We ran TPSSh on Pb4SSe2Te in P4mm (remark: doubtful) and found that its calculated band gap is 0.71 eV.
We ran r2SCAN meta-GGA on orthorhombic HgBa<sub>2</sub>F<sub>6</sub> in Immm and found that its mean Bader charge (Ba) is 1.71 e, its mean Bader charge (Hg) is 1.36 e and its mean Bader charge (F) is -0.80 e.
When YNi2P2 in P4/nmm (on the lattice of YIr2P2) is calculated with PBEsol+DMFT, the largest lasting moment of a d shell in the paramagnet is 0.092 μB, the largest instantaneous moment of a d shell is 1.007 μB and the mass enhancement of the quasiparticles is 1.276.
We ran r2SCAN+rVV10 with HSE06 band edges on an interstitial H atom (H<sub>i</sub>) in tetragonal ordered Mg<sub>0.5</sub>Zn<sub>0.5</sub>Se in P-4m2 and found that its transition level above valence band (+1/-1) is 1.75 eV and its transition level below conduction band (+1/-1) is 1.19 eV.
We ran r2SCAN meta-GGA on a dilute solid solution of calcium in monoclinic ordered NiGe<sub>0.25</sub>Si<sub>0.75</sub> in P2<sub>1</sub>/m (remark: it replaces Si) and found that its heat of solution at saturation is 2.51 eV and its change of volume is 11.6 Å³ per solute atom.
We ran r2SCAN meta-GGA on Co2AsP in Pmn21 and found that its nearest neighbours (Co–P) is 2.20 Å and its nearest neighbours (Co–As) is 2.29 Å.
When Y8P3NSe3 in R-3m is calculated with r2SCAN meta-GGA, the bulk modulus is 82 GPa.
When tetragonal Zn<sub>2</sub>PdMn in I4/mmm is calculated with r2SCAN meta-GGA, the states at the Fermi level per eV per atom of its element (Mn 3d) is 0.38, the states at the Fermi level per eV per atom of its element (Pd 4d) is 0.14 and the states at the Fermi level per eV per atom of its element (Zn 3d) is 0.007.
When elpasolite ScAgCs<sub>2</sub>Br<sub>6</sub> is calculated with r2SCAN+rVV10, the distance to the next valence band is 0.00 eV.
When orthorhombic SnLa<sub>6</sub>S<sub>4</sub> in Cmcm is calculated with r2SCAN+rVV10, the formation energy is -1.97 eV per atom.
When electrons in InTa(PO4)2 in C2/m is calculated with r2SCAN + SOC, the Seebeck coefficient at 900 K (doping 1e+18 per cm³) is -748 μV/K, the Seebeck coefficient at 900 K (doping 1e+19 per cm³) is -550 μV/K, the Seebeck coefficient at 900 K (doping 1e+20 per cm³) is -352 μV/K and the Seebeck coefficient at 900 K (doping 1e+21 per cm³) is -158 μV/K.
We ran HSE06 hybrid DFT on cubic RhScPo in F-43m and found that its calculated band gap with spin-orbit coupling is 0.00 eV.